Simulation summary

MgZnTeSe (R3m), (10-14) surface, ending in Mg over TeSe, from the bulk band edges by r²SCAN+rVV10 → surface ionization energy 5.50 eV
tetragonal In₂CuAgSe₄ (No. 82), (101)-oriented surface, outermost layer Se, subsurface In, from the bulk band edges by HSE → surface ionization energy 5.84 eV